Calculated properties

Pd3CoAg2 (P4/mmm) was studied in DFT (LDA) (remark: another spin order may be lower), where its total spin moment equals 2.49 μB/formula unit.

Rb3TlF6 (I4/mmm) was studied in DFT-r2SCAN, where its total spin moment equals 0.00 μB/formula unit.

Within WC, Cu2NiO2 (P-3m1) (remark: another spin order may be lower) is found to have a total spin moment of 0.99 μB/formula unit.

Bi3OSe3 (P6_3/m) was studied in r2SCAN+rVV10, where its total spin moment equals 0.00 μB/formula unit.

Within DFT-r2SCAN, CuMg2GaS4 (I-42m) is found to have a total spin moment of 0.00 μB/formula unit.

Within SCAN, MnFeCoPd (P4mm) is found to have a total spin moment of 0.40 μB/formula unit.

Within DFT-HSE06, Sr2CuWO6 (C2/m) (remark: other calculations of this phase find no net moment) is found to have a total spin moment of 1.0 μB/formula unit.

Within DFT-r2SCAN, Sr6AlIr2O12 (C2/m) is found to have a total spin moment of 3.00 μB/formula unit.

Within r2SCAN+U, Rb2Co2O5 (C2) is found to have a total spin moment of 0.00 μB/formula unit.

Within r2SCAN+U, Lu8Cu4Mn3FeO20 (Pm) is found to have a total spin moment of 0.00 μB/formula unit.

Within optB86b-vdW, SeF6 (R-3) is found to have a total spin moment of 0.00 μB/formula unit.

Within r2SCAN+rVV10, SrBiO2Br (I4mm) is found to have a total spin moment of 0.00 μB/formula unit.

Within r2SCAN+rVV10, GdO(OH) (Pca2_1) is found to have a total spin moment of 0.00 μB/formula unit.

ZrZnAl2 (P4/mmm) was studied in DFT-r2SCAN, where its total spin moment equals 0.00 μB/formula unit.

Within rVV10, Fe2CuPt3Ni2 (Pmmm) (remark: not the ground state) is found to have a total spin moment of 8.25 μB/formula unit.

Cu6W5S10I6 (P1) was studied in r2SCAN+rVV10, where its total spin moment equals 0.00 μB/formula unit.

TbCu4Au (F-43m) was studied in DFT-r2SCAN (remark: 4f moments left out), where its total spin moment equals 0.00 μB/formula unit.

Within PBEsol+SOC, TiTa2Te4 (C2/m) (remark: other calculations of this phase find no net moment) is found to have a total spin moment of 0.94 μB/formula unit.

SrPtO3 (Cmcm) was studied in DFT-HSE06, where its total spin moment equals 0.00 μB/formula unit.

Within r2SCAN+rVV10, CsAuC2 (P4/mmm) is found to have a total spin moment of 0.00 μB/formula unit.

NaCrSi2O6 (C2/c) was studied in optB88-vdW (remark: in its own antiferromagnetic order), where its total spin moment equals 0.00 μB/formula unit.

Mn3Ni8BeAl4 (P4/mmm) was studied in DFT-r2SCAN, where its total spin moment equals 14.61 μB/formula unit.

Within DFT-PBEsol, post-perovskite CaRhO3 is found to have a total spin moment of 0.00 μB/formula unit.

Within DFT-r2SCAN, W15NiRu48 (Fmm2) is found to have a total spin moment of 0.00 μB/formula unit.